Simulation summary

compound  symmetry  case  functional  remark  result
Br4 Cl6 Cs2 Mg3 Rb2  Cmce, no. 64  temperature: 300  Boltzmann equation in PET-MAD, on a structure that the potential relaxed and DFT didn't  -  phonon ⟨Γ/ω⟩ at 300 K (MLIP, BTE) 9.52 %
ScZr4Se8  R-3m  -  r²SCAN  -  σ_abs/V for a small spherical nanoparticle in water at λ = 400–700 nm 16 μm²/μm³; σ_abs/V for a small spherical nanoparticle in water at λ = 700–1350 nm 11 μm²/μm³
Cs2HgClBr3  Immm  +1% biaxial strain in the (100) plane  HSE  -  calculated Eg 2.19 eV
amorphous Zr0.6Ta0.4O2.2 on GaAs  -  -  dielectric-dependent PBE0  a learned potential made the glass; this method failed its lab check  calculated Eg,ins 5.487 eV
Ga2 Mg1 Mn1  P4/mmm, no. 123  -  r²SCAN  -  bulk modulus B0 72 GPa
Cd1 Co1 I1 O6  P312, no. 149  -  r2SCAN shifted to the HSE06 gap  -  E_onset (direct absorption, α = 1/μm) 3.98 eV; calculated E_onset − Eg 0.72 eV; E_onset (direct absorption, α = 10/μm) 4.29 eV; α at 589 nm (direct transitions only) 0.00 per μm; ideal solar cell efficiency for a 0.5 μm thick absorber with direct absorption only 0.2 %
Ca1 Ni10 Sc1  Pmmm, no. 47  -  r²SCAN  -  site-projected magnetic moment of Ca -0.05 Bohr magnetons; site-projected magnetic moment of Sc -0.12 Bohr magnetons
Al1 As1 Se1  P21/m, no. 11  -  r2SCAN+D3(BJ)  -  average volume per atom 26.4 Å^3/atom
K1 O3 P1  P21/c, no. 14  -  r²SCAN  -  per-atom electron population of the occupied K(3p) states 6.0; occupied K 3p band centre relative to the VBM -10.50 eV; per-atom electron population of the occupied P(3p) states 1.2; occupied P 3p band centre relative to the VBM -5.10 eV; per-atom electron population of the occupied O(2p) states 5.0; occupied O 2p band centre relative to the VBM -2.39 eV
Al1 O6 Sc1 Te1  P-31c, no. 163  (10-11) facet, outermost layer a half layer of ScO2, subsurface Al, from the bulk band edges  r²SCAN  -  E_vac − E_VBM 7.10 eV
C3 Sc4  I-43d, no. 220  C interstitial, in the growth that favours it most  r2SCAN with HSE06 band edges  further charges may be stable  ΔHf (EF = E_VBM + Eg/2) 0.88 eV
Te (10-10)/InP (100) interface  -  -  r2SCAN+rVV10  -  closest atomic contact across the interface 2.49 Å; interface dipole -0.63 eV
Co2Pt3Ni4  C2/m  -  LDA  -  mean density of states in a window of roughly ±0.4 eV centred on EF 1.364 states/eV per atom; electron spin polarization in an energy window around EF -46.70 %; max. atomic spin moment ms 1.770 Bohr magnetons
Li4Ni3Ti3Sb2O16  C2/m  -  r2SCAN+U  -  net spin moment 0.00 μ_B/atom
Cl4 Cu2 Rb1 Tl1  I222, no. 23  -  r2SCAN+rVV10 shifted to the HSE06 gap  -  a-axis refractive index at 589 nm 1.95; refractive index at 589 nm for light polarized along b 1.93; RI at 589 nm (along c) 1.95
VFe  Pm-3m  -  r²SCAN  -  CIELAB lightness L* 74; a* 2; b* coordinate in CIELAB colour space -5; C* 6